Computed values

Crystal  System  Theory  Remark  Vertical level above valence band (charge -1 to -2) [eV]  Vertical level below conduction band (charge -1 to -2) [eV]
amorphous SiO2  thallium substituting for silicon, mean across sites  hybrid DFT (HSE06)  this method missed its lab check; a learned potential made the glass; HSE06 spreads holes too much in silica; often inside a band  8.10  -0.61